Simulation summary

DD-RSH-CAM gives a Zn interstitial defect (Zn_i) in zircon-type hafnium silicate a transition level above valence band (+2/+1) of 6.56 eV and a transition level below conduction band (+2/+1) of 2.36 eV.

r2SCAN predicts that Mg3CuGa3 (space group C2/m) has a states at the Fermi level per eV per atom of its element (Cu 3d) of 0.084, a states at the Fermi level per eV per atom of its element (Ga 4s) of 0.055 and a states at the Fermi level per eV per atom of its element (Ga 4p) of 0.50.

r2SCAN+rVV10 predicts that La2BiS5 (space group P-1, #2) has a formation energy of -1.68 eV/atom.

r2SCAN gives LaPd6Al12 (space group R-3m, #166) an electrons per atom (filled shells, Al 3p) of 2.1 and a band centre from the Fermi level (filled shells, Al 3p) of -3.82 eV.

r2SCAN on a learned potential's paths gives O vacancy diffusion in ordered BaZr0.75Ti0.25O3 (space group I4mm, #107) (ion charge: -2, path: the easiest that leads in all three directions) a migration barrier in all three directions of 1.33 eV.

r2SCAN gives SrAg6As2 (space group P4/mmm, #123) (external pressure of 6 GPa) a volume of 18.8 Å³/atom.

r2SCAN predicts that Zr5Ga2Sb (space group I4/mcm, #140) has a volume of 20.9 Å³/atom.

r2SCAN gives the (201) ZnGa3Al2As6 surface (space group P-4m2, #115) a surface energy of 0.76 J/m2.

r2SCAN predicts that Ni3CoSe6 (space group R3) has a net magnetic moment of 0.09 μB/atom.

optB88-vdW predicts that a thin film exposing the (11-20) face of LaIrZn (roughly 11 Å in thickness, outermost Ir sites occupied by Pt) has a density of states within about 0.2 eV of the Fermi level of 0.681 states/eV per atom.

r2SCAN+rVV10 gives RbScPuCl6 (space group P-31c, #163) a mean electron effective mass of 22.00 m_e.

r2SCAN with HSE06 band edges gives a P-on-Zn antisite defect (PZn) in KZn4P3 (space group R-3m, #166) (direct coordinates 0 0 0.41, Wyckoff symbol 6c) (remark: further charges may be stable) a transition level above valence band (+3/+1) of 0.17 eV and a transition level below conduction band (+3/+1) of 1.03 eV.